{"compound": "RbAgMg2F6", "space_group": "P4/mmm", "method": "DFT (r2SCAN)", "unit cell volume [Å³]": 126.6, "number of formula units Z": 1}
{"compound": "ZrHf2SiO8", "space_group": "Imm2", "method": "DFT-PBEsol", "unit cell volume [Å³]": 270.3, "number of atoms in the cell": 24}
{"compound": "BaCuCr2O8", "space_group": "P-1", "method": "r2SCAN+U", "unit cell volume [Å³]": 160.2, "number of formula units Z": 1, "volume per atom [Å³]": 13.35}
{"compound": "MnFeO3", "space_group": "R3", "method": "DFT (r2SCAN)", "unit cell volume (hexagonal axes) [Å³]": 301.0, "number of atoms in the cell": 30}
{"compound": "TlInSe2O6F2", "space_group": "Pm", "method": "hybrid DFT (HSE06)", "unit cell volume [Å³]": 187.5, "number of formula units Z": 1}
{"compound": "PbZn3Se4", "space_group": "P-43m", "method": "MACE-MPA-0 (machine-learned potential)", "unit cell volume (8 atoms) [Å³]": 220.9}
{"compound": "KNO3-III", "method": "DFT (r2SCAN)", "unit cell volume (hexagonal axes) [Å³]": 226.6, "number of formula units Z": 3}
{"compound": "Heusler LiAg2Sn", "method": "PET-OMat-S (machine-learned potential)", "unit cell volume (16 atoms) [Å³]": 300.1}
{"compound": "NaLiSe", "space_group": "F-43m", "method": "DFT-PBE", "unit cell volume [Å³]": 273.5, "number of formula units Z": 4}
{"compound": "NaMgTeI", "space_group": "P3m1", "method": "PET-OMAD-S (machine-learned potential)", "unit cell volume [Å³]": 132.4, "number of formula units Z": 1}
{"compound": "AlSe", "space_group": "C2/m", "method": "PET-MAD-S 1.6+D3(BJ) (machine-learned potential)", "unit cell volume [Å³]": 209.4, "number of formula units Z": 4, "volume per atom [Å³]": 26.18}
{"compound": "KTlHgSnTe4", "space_group": "I222", "method": "DFT (r2SCAN)", "unit cell volume [Å³]": 550.1, "number of formula units Z": 2}
{"compound": "Cs9Ni8O17", "space_group": "Cm", "method": "r2SCAN+U", "unit cell volume (Z = 4) [Å³]": 3078}
{"compound": "C24H31BN9Tl", "space_group": "R3m", "method": "r2SCAN+rVV10", "unit cell volume (hexagonal axes) [Å³]": 1917, "number of atoms in the cell": 198}
{"compound": "Ga4Al4PNSb6", "space_group": "I-42m", "method": "DFT-PBEsol", "unit cell volume [Å³]": 799.1, "number of atoms in the cell": 32}
{"compound": "SrCa3Ag8", "space_group": "Cm", "method": "DFT (LDA)", "unit cell volume [Å³]": 525.3, "number of atoms in the cell": 24}